BaSrDyNbO6 [P-1, No. 2] was studied in HSE (remark: 4f levels left out), where its calculated E_gap equals 4.72 eV.
Within HSE, LiPb2BiSe4 [P2/m, No. 10] is found to have a calculated E_gap of 0.38 eV.
Pt2CuZn [Pmmm, No. 47] was studied in HISS+SOC, where its calculated E_gap equals 0.00 eV.
Within HSE, La4O4TeS [P-3m1, No. 164] is found to have a calculated E_gap of 2.02 eV.
Within r2SCAN+rVV10, BeAl2Po4 [I-4, No. 82] is found to have a calculated E_gap of 1.40 eV.
Ba3Bi2Te2S4 [R-3m, No. 166] was studied in HSE, where its calculated E_gap equals 1.18 eV.
potassium trichlorostannate (KSnCl3) [P212121, No. 19] was studied in r2SCAN+rVV10, where its calculated E_gap equals 3.54 eV.
MgCd(NO2)4·2H2O [C2/c, No. 15] was studied in r²SCAN, where its calculated E_gap equals 3.01 eV.
Al2Si2O7 [C2/c, No. 15] was studied in HSE, where its calculated E_gap equals 7.25 eV.
Within r²SCAN, Rh2ZnGa [Fm-3m] is found to have a calculated E_gap of 0.00 eV.
Within r²SCAN, Co2TeO6 [P42/mnm] is found to have a calculated E_gap of 0.75 eV.
Within HSE, RbHg3F9 [P6/mmm, No. 191] is found to have a calculated E_gap of 0.00 eV.
Within HSE, Cd4Zn2Se5Te [P3m1, No. 156] is found to have a calculated E_gap of 0.78 eV.
Within LDA (VWN), LiZrRhSn [F-43m, No. 216] (ε_biax = -1.5% in the (001) plane) is found to have a calculated E_gap of 1.31 eV.
Y3Ag3SnSe8 [R-3m, No. 166] was studied in HSE, where its calculated E_gap equals 0.42 eV.
Within GW (G0W0@r2SCAN), calcium pyrotantalate (Ca2Ta2O7) [Fd-3m, No. 227] is found to have a calculated E_gap of 4.62 eV.
ordered Cd0.25Zn0.75Te0.25S0.25Se0.5 [Amm2, No. 38] was studied in DD-r2SCANH+SOC, where its calculated E_gap equals 1.19 eV.
Bi2Cu3O8 [P21/c, No. 14] was studied in HSE, where its calculated E_gap equals 0.00 eV.
Within HSE12s, SrCdO2 [P4/mmm, No. 123] (lattice parameters set to SrCuO2 values) is found to have a calculated E_gap of 0.00 eV.
Within MN15, ScPS4 [P-1] (-1.5% biaxial strain in the (001) plane) is found to have a calculated E_gap of 4.50 eV.
Within HSE06+D3, 3R-ZrCl2 [R3m] is found to have a calculated E_gap of 1.43 eV.
C19H18O2 [Cc, No. 9] was studied in HSE, where its calculated E_gap equals 3.89 eV.
YV2Ge2 [I4/mmm] was studied in WC, where its calculated E_gap equals 0.00 eV.
Experiment gives LaRhSi (cubic, P213) a band gap of 0 eV (a metal, no gap). Within HSE, LaRhSi [Pnma, No. 62] is found to have a calculated E_gap of 0.00 eV.